DFT results

NiScF6 in R-3 | r2SCAN+U | stiffness coefficient c11 60.2 GPa | stiffness coefficient c12 -22.5 GPa | stiffness coefficient c13 23.5 GPa | stiffness coefficient c33 94.8 GPa | stiffness coefficient c44 54.1 GPa | stiffness coefficient c14 -26.4 GPa
Mg2ZrPd in Cmcm | r²SCAN | hyperbolic spectral bandwidth Δ(ħω) 0.00 eV | mean imaginary part of the interband dielectric function from 800 to 2500 nm 42
C12H10O4 in P-1 | HSE | theoretical minimum direct band gap 3.20 eV | theoretical E_gap with SO coupling 3.06 eV
PtSiS in Pca2_1, electrons | r2SCAN + SOC | absolute Seebeck coefficient S(T = 900 K) at doping level N = 1e+18 cm⁻³ -618 uV/K | absolute Seebeck coefficient S(T = 900 K) at doping level N = 1e+19 cm⁻³ -422 uV/K | absolute Seebeck coefficient S(T = 900 K) at doping level N = 1e+20 cm⁻³ -236 uV/K | absolute Seebeck coefficient S(T = 900 K) at doping level N = 1e+21 cm⁻³ -104 uV/K
ordered Mg0.5Zn0.5S0.75Te0.25 in R3m | HSE | theoretical direct band gap 1.258 eV
Nb8Ga in I4/mmm | rMS-RPBEl (remark: doubtful: it includes the strain energy of another functional's geometry) | ΔE_f -0.08 eV per atom
ilmenite AgSbO3 in R-3, holes | r2SCAN + SOC (remark: The undoped crystal's own electrons and holes change the coefficient by 10 μV/K or more up to 10¹⁹ per cm³ at 600 K and up to 10²⁰ at 900 K, and the second set's often at heavier doping and lower temperature too. Those values, of which some even have their sign reversed, hang on the gap, and on giving electrons and holes the same relaxation time. r2SCAN usually makes a gap too narrow. HSE06 gives these bands a gap of 1.79 eV) | absolute Seebeck coefficient S(T = 300 K) at doping level N = 1e+18 cm⁻³ 765 uV/K | absolute Seebeck coefficient S(T = 300 K) at doping level N = 1e+19 cm⁻³ 566 uV/K | absolute Seebeck coefficient S(T = 300 K) at doping level N = 1e+20 cm⁻³ 369 uV/K | absolute Seebeck coefficient S(T = 300 K) at doping level N = 1e+21 cm⁻³ 176 uV/K
UNiCu4 in F-43m | HSE | volume per atom 13.6 Å³ per atom
Ga4SnO8 in C2/m, holes | HSE06 + SOC | absolute Seebeck coefficient S(T = 900 K) at doping level N = 1e+18 cm⁻³ 815 uV/K | absolute Seebeck coefficient S(T = 900 K) at doping level N = 1e+19 cm⁻³ 617 uV/K | absolute Seebeck coefficient S(T = 900 K) at doping level N = 1e+20 cm⁻³ 419 uV/K | absolute Seebeck coefficient S(T = 900 K) at doping level N = 1e+21 cm⁻³ 222 uV/K
RuSbP in Pmn21 | r²SCAN | energy above the hull (EAH) 61 meV atom⁻¹ | cohesive energy (E_coh) 4.50 eV per atom | calculated density 7.84 g/cc | formation energy per atom including spin-orbit coupling -0.425 eV per atom
C2H4N4 in P2_1/c | r2SCAN+D3(BJ) (remark: doubtful) | CBM effective mass 1.02 m₀
BaAgInTe3 in P2_1/m | r2SCAN+rVV10 | shear modulus G 17.9 GPa | Young's modulus E 45.9 GPa | Poisson ratio 0.28 | calculated density 6.36 g/cc | bulk modulus of elasticity 33.7 GPa | universal anisotropic index 0.54
Si, Al_Si–Bi_Si complex | r²SCAN | E(d = 3.85 Å) − E(nearest pair) for q = 0 (lowest found) 0.34 eV | E(d = 4.52 Å) − E(nearest pair) for q = 0 (lowest found) 0.34 eV | E(d = 5.45 Å) − E(nearest pair) for q = 0 (lowest found) 0.41 eV
TiGa3/c-BN(110) Schottky contact | r2SCAN with HSE06 band edges (remark: this method failed its lab check) | n-type Schottky barrier height 2.87 eV | p-type Schottky barrier height 2.91 eV
Zr6PtO in P-1 | r²SCAN | 450 nm reflectance 53 % | 550 nm reflectance 56 % | 633 nm reflectance 56 % | 650 nm reflectance 57 %
P63mc MoN(11-20) on Cm AlGa3N4(010) [wurtzite (11-20)] | r2SCAN+rVV10 (remark: this method failed a lab check: work of separation) | work of separation 2.67 J/m^2